Computed values

Crystal & Functional & Remark & Hole barrier [eV] \\
\hline
amorphous Be2Y2O5 on GaN & r²SCAN with hybrid band edges & a learned potential made the glass & 1.489 \\